{"formula": "La2Ni2O5", "sg": "C2/c", "xc": "N12", "remark": "other calculations of this phase find no net moment", "magnetic moment [μB/formula unit]": 1.61}
{"formula": "CoPtGa2", "sg": "P4/mmm", "xc": "r2SCAN meta-GGA", "magnetic moment [μB/formula unit]": 1.02}
{"formula": "Ru₃Pt", "sg": "P-6m2, no. 187", "xc": "r2SCAN meta-GGA", "total spin moment [μB per formula unit]": 0.00}
{"formula": "VSnO4", "sg": "I41md", "xc": "HSE06 hybrid DFT", "remark": "other calculations of this phase find no net moment", "magnetic moment per formula unit [μB]": 1.00}
{"formula": "Hf₂CrN₃", "sg": "Immm, no. 71", "xc": "r2SCAN meta-GGA", "remark": "another spin order may be lower", "net moment [μB/formula unit]": 2.61}
{"formula": "LiHfCo₂H₆", "sg": "Fm-3m, no. 225", "xc": "r2SCAN meta-GGA", "magnetic moment per formula unit [μB]": 0.00}
{"formula": "Dy3Al5O12", "sg": "Ia-3d", "xc": "HSEsol", "remark": "4f moments left out", "total spin moment [μB/formula unit]": 0.00}
{"formula": "BaBi₂Nb₂O₉", "sg": "I4/mmm, no. 139", "xc": "r2SCAN meta-GGA", "net magnetic moment [μB/formula unit]": 0.00}